First-principles data

- Rb6TeO6 [R-3]: r²SCAN energy above hull 4 meV/atom, cohesive energy 3.27 eV/atom, density 4.57 g/cm³, formation energy with spin-orbit coupling -1.436 eV/atom
- IrHBr4 [C2/c]: r2SCAN+rVV10 energy above hull 56 meV/atom, cohesive energy 2.93 eV/atom, density 5.20 g/cm³, formation energy with spin-orbit coupling -0.288 eV/atom